[rVV10] Al4Se3S3 (Cm), -0.5% uniaxial strain along [001]: E_strained − E_unstrained = 0.160 meV/atom, axial stress under uniaxial loading (tensile positive) = -0.463 GPa
[EAM (force field)] Zr-Co-Ag compound Zr2Co2Ag (Immm, no. 71), under biaxial strain of +0.75% in the (001) plane (remark: doubtful: it relaxed to a cell whose proportions differ from the given one's by over 8%): E_strained − E_unstrained = 0.886 meV/atom, mean biaxial stress (tension positive) = 1.076 GPa
[PET-OMAD-S (machine-learned potential)] Al5N2P3 (R3m, no. 160), -2.4% uniaxial deformation along [11-20]: E_strained − E_unstrained = 3.289 meV/atom, axial stress under uniaxial loading (tensile positive) = -2.787 GPa
[PET-OMat-S (machine-learned potential)] Rb2KAu3Bi2 (R-3m), +1.5% shear strain between [0001] and [11-20]: E_strained − E_unstrained = 0.169 meV/atom, shear stress component = 0.094 GPa
[SevenNet-0 (machine-learned potential)] Hf3PbO8 (hafnium lead oxide) (Immm, no. 71), -3% biaxial strain in (001), no Poisson relaxation: E_strained − E_unstrained = 38.85 meV/atom, mean biaxial stress (tension positive) = -17.30 GPa
[r2SCAN] GaAl2As3 (gallium aluminum arsenide) (P3m1, no. 156), under biaxial strain of +2% in the (10-10) plane: E_strained − E_unstrained = 8.638 meV/atom, mean biaxial stress (tension positive) = 2.988 GPa
[r2SCAN] B5N4P (I-4), +1.6% uniaxial strain along [001]: E_strained − E_unstrained = 3.124 meV/atom, axial stress under uniaxial loading (tensile positive) = 9.402 GPa
[r2SCAN+D3(BJ)] Pt3NiS8 (R-3m), +2.4% biaxial strain in the (10-10) plane: E_strained − E_unstrained = 6.972 meV/atom, mean biaxial stress (tension positive) = 2.449 GPa
[r2SCAN+rVV10] BeO (P42/mnm), -1% biaxial strain in the (110) plane: E_strained − E_unstrained = 2.665 meV/atom, mean biaxial stress (tension positive) = -5.163 GPa
[SevenNet-0 (machine-learned potential)] RbMg4Sb3 (rubidium magnesium antimonide) (P4/mmm, no. 123), -1% uniaxial deformation along [001]: E_strained − E_unstrained = 0.211 meV/atom, axial stress under uniaxial loading (tensile positive) = -0.211 GPa
[PBEsol] KYS2 (R-3m), -1% biaxial strain in the (11-20) plane: E_strained − E_unstrained = 1.575 meV/atom, mean biaxial stress (tension positive) = -1.024 GPa
[PET-OMat-S (machine-learned potential)] Li-Ga compound Li3Ga (Fm-3m, no. 225), under biaxial strain of -3.6% in the (110) plane: E_strained − E_unstrained = 9.179 meV/atom, mean biaxial stress (tension positive) = -2.771 GPa